{"formula": "NbTlS2", "sg": "P-6m2, #187", "xc": "r2SCAN meta-GGA", "second-largest principal plasma energy ħω_p as a fraction of the largest": 1, "solar absorptance of a flat surface [%]": 61, "visible light transmission (VLT) at 200 nm film thickness [%]": 0.00, "−Re(ε)/Im(ε) at a wavelength of 555 nm": 0.00, "reflectance (555 nm) [%]": 36, "reflectivity difference ΔR between polarisations at λ = 555 nm [points]": 13}
{"formula": "C36 MgNi2", "sg": "P63/mmc", "xc": "r2SCAN meta-GGA", "second-largest principal plasma energy ħω_p as a fraction of the largest": 1, "solar absorptance of a flat surface [%]": 33, "visible light transmission (VLT) at 200 nm film thickness [%]": 0.00, "−Re(ε)/Im(ε) at a wavelength of 555 nm": 0.60, "reflectance (555 nm) [%]": 63, "reflectivity difference ΔR between polarisations at λ = 555 nm [points]": 1}
{"formula": "filled skutterudite Pt4LaGe12", "xc": "r2SCAN meta-GGA", "second-largest principal plasma energy ħω_p as a fraction of the largest": 1, "solar absorptance of a flat surface [%]": 40, "visible light transmission (VLT) at 10 nm film thickness [%]": 24, "−Re(ε)/Im(ε) at a wavelength of 633 nm": 0.00, "reflectance (633 nm) [%]": 45, "reflectivity difference ΔR between polarisations at λ = 633 nm [points]": 0}
{"formula": "Tl3Hg2", "sg": "I-43d, #220", "xc": "r2SCAN meta-GGA", "second-largest principal plasma energy ħω_p as a fraction of the largest": 1, "solar absorptance of a flat surface [%]": 26, "visible light transmission (VLT) at 10 nm film thickness [%]": 32, "−Re(ε)/Im(ε) at a wavelength of 633 nm": 1.14, "reflectance (633 nm) [%]": 74, "reflectivity difference ΔR between polarisations at λ = 633 nm [points]": 0}
{"formula": "Ta3Si2", "sg": "P4/mbm, #127", "xc": "r2SCAN+rVV10", "second-largest principal plasma energy ħω_p as a fraction of the largest": 1, "solar absorptance of a flat surface [%]": 42, "visible light transmission (VLT) at 10 nm film thickness [%]": 22, "−Re(ε)/Im(ε) at a wavelength of 633 nm": 0.03, "reflectance (633 nm) [%]": 56, "reflectivity difference ΔR between polarisations at λ = 633 nm [points]": 0}
{"formula": "Mn2Pa", "sg": "P63/mmc, #194", "xc": "r2SCAN meta-GGA", "second-largest principal plasma energy ħω_p as a fraction of the largest": 0.61, "solar absorptance of a flat surface [%]": 36, "visible light transmission (VLT) at 10 nm film thickness [%]": 16, "−Re(ε)/Im(ε) at a wavelength of 633 nm": 0.22, "reflectance (633 nm) [%]": 65, "reflectivity difference ΔR between polarisations at λ = 633 nm [points]": 3}
{"formula": "Al2Co2Si", "sg": "P-3m1, #164", "xc": "r2SCAN meta-GGA", "second-largest principal plasma energy ħω_p as a fraction of the largest": 1, "solar absorptance of a flat surface [%]": 50, "visible light transmission (VLT) at 10 nm film thickness [%]": 38, "−Re(ε)/Im(ε) at a wavelength of 633 nm": 0.00, "reflectance (633 nm) [%]": 43, "reflectivity difference ΔR between polarisations at λ = 633 nm [points]": 2}
{"formula": "Ti4CN", "sg": "Imma, #74", "xc": "r2SCAN+rVV10", "second-largest principal plasma energy ħω_p as a fraction of the largest": 0.97, "solar absorptance of a flat surface [%]": 45, "visible light transmission (VLT) at 10 nm film thickness [%]": 28, "−Re(ε)/Im(ε) at a wavelength of 1064 nm": 0.14, "reflectance (1064 nm) [%]": 62, "reflectivity difference ΔR between polarisations at λ = 1064 nm [points]": 4}